Computed values

r²SCAN predicts that the (010) facet of monoclinic ordered Cd0.2Hg0.8S (Cm) (8.3 Å film) has a surface energy of 0.26 J/m². r2SCAN+rVV10 predicts that the (101) facet of orthorhombic cesium tetrafluorobromate (Immm) has a surface energy of 0.26 J/m². r2SCAN+rVV10 predicts that the (10-14) facet of rhombohedral ordered Ba0.8Ca0.2S (R-3m) (outermost layer S, subsurface Ba, S and Ba) has a surface energy of 0.74 J/m². r²SCAN gives the (110) surface of MgOs2O6 (Pnn2) a surface energy of 1.19 J/m². r²SCAN gives the (103) facet of tetragonal erbium cobalt silicide (ErCo2Si2) (I4/mmm) (outermost layer Co, subsurface Si) a surface energy of 2.00 J/m². r2SCAN+rVV10 gives the (210) surface of Rb2Pb2Te3 (Pnma) a surface energy of 0.27 J/m². r2SCAN+rVV10 predicts that the (010) facet of triclinic C8H24F6N7NiP (P-1) (outermost layer 2 H, subsurface H and C3H) has a surface energy of 0.12 J/m². r²SCAN predicts that the (001) facet of monoclinic Zn2Sn2As3N (C2) has a surface energy of 0.61 J/m². r2SCAN+U gives the (001) facet of monoclinic cadmium manganese aluminum fluoride (CdMnAlF7) (P21/m) a surface energy of 0.55 J/m². r²SCAN predicts that the (111) facet of cubic barium cerium platinum oxide (Ba2CePtO6) (Fm-3m) (outermost layer a half-occupied layer of Pt, subsurface BaO3) has a surface energy of 1.68 J/m². r²SCAN gives the (100) facet of orthorhombic Y-Ag-Au compound Y6Ag5Au (Cmmm) (outermost layer Y6Ag5Au, subsurface Y6Ag5Au) a surface energy of 1.08 J/m². r²SCAN gives the (131) facet of orthorhombic La-Pd-Sn compound LaPdSn2 (Cmcm) (outermost layer Pd, subsurface Sn) a surface energy of 0.77 J/m². r²SCAN gives the (101) facet of tetragonal potassium sodium vanadium oxide (KNa2VO4) (I-42m) a surface energy of 0.49 J/m². r2SCAN+U gives the (110) facet of orthorhombic MnFeO(BO3) (Pnma) (outermost layer a half-occupied layer of O, subsurface O) a surface energy of 0.86 J/m². r²SCAN predicts that the (10-11) facet of hexagonal Ru-Pt compound Ru5Pt (P-62m) (outermost layer a half-occupied layer of Ru, subsurface Ru, Ru and Pt) has a surface energy of 3.23 J/m². r²SCAN gives the (112) facet of tetragonal Mn-Pt compound Mn3Pt (I4/mmm) (outermost layer Mn3Pt, subsurface Mn3Pt) a surface energy of 1.71 J/m². r²SCAN predicts that the (001) facet of MnP-type nickel monosilicide (11.0 Å film) has a surface energy of 2.06 J/m². r²SCAN gives the (010) facet of orthorhombic strontium sulfate (Cmcm) a surface energy of 0.44 J/m². r²SCAN gives the (001) facet of monoclinic Hf2Ta4Os2Rh5Sb5Te2 (C2) (remark: may be polar) a surface energy of 1.37 J/m². r²SCAN predicts that the (001) facet of monoclinic mercury cadmium vanadium oxide (Hg12Cd11VO24) (C2/m) has a surface energy of 0.61 J/m². r²SCAN gives the (111) surface of Mn3In2Cl8 (C2/m) a surface energy of 0.15 J/m². PBEsol gives the (010) surface of InGaAsSb (Cm) (4.3 Å film) a surface energy of 0.41 J/m². r²SCAN gives the (001) facet of monoclinic KCu2(SO4)2(OH)2 (C2/m) (outermost layer a half-occupied layer of KO2, subsurface S) a surface energy of 0.14 J/m². r²SCAN gives the (100) surface of Tl2Ba3O6 (I4/mmm) a surface energy of 0.64 J/m². PBEsol predicts that the (100) facet of orthorhombic Pd-Al compound Pd2Al (Pnma) (5.4 Å film) has a surface energy of 1.91 J/m². r²SCAN predicts that the (10-14) facet of rhombohedral Ti-Mo-Ru compound Ti3Mo2Ru2 (R-3m) has a surface energy of 2.91 J/m². r²SCAN predicts that the (01-14) surface of CaBiTe4 (P-3m1) has a surface energy of 0.33 J/m². r²SCAN predicts that the (11-3) surface of Nb11VB23H (Cm) has a surface energy of 2.20 J/m². r2SCAN+U gives the (0001) facet of rhombohedral zinc manganese oxide (ZnMn3O7) (R-3) (outermost layer Zn, subsurface 7 O) a surface energy of 0.37 J/m². r²SCAN gives the (01-18) facet of rhombohedral Mg-Rh-Ag compound Mg4Rh3Ag (R-3m) a surface energy of 1.54 J/m². r²SCAN gives the (010) facet of orthorhombic thallium aluminum fluoride (Tl2AlF5) (Cmcm) (outermost layer a half-occupied layer of Tl, subsurface F) a surface energy of 0.17 J/m². r²SCAN predicts that the (101) facet of orthorhombic copper manganese sulfide (Cu2MnS3) (Fdd2) has a surface energy of 0.52 J/m².